Crystal  Symmetry  Functional  ΔE_f [eV per atom]
KNi2S3  R-3m  DFT (r2SCAN)  -0.75
SrAgGa3  I4mm  DFT (PBEsol)  -0.41
La4Ni4Bi3Sb5  P-4m2  r²SCAN+rVV10  -0.82
BiSc2SbO8  P2  r²SCAN+rVV10  -2.41
InSn3Se4  P4/mmm  r²SCAN+rVV10  -0.46
Si5C3Sn2  Imm2  OFR2  0.21
Ba2FeAuN  P4/mmm  r²SCAN+rVV10  -0.55
TlAcNb2O7  P4/mmm  DFT (r2SCAN)  -2.90